AlCuY<sub>2</sub> in P4/mmm
functional: r2SCAN
perceptual lightness L*: 78
a*: 0.00
CIELAB b*: 2
chroma C*: 2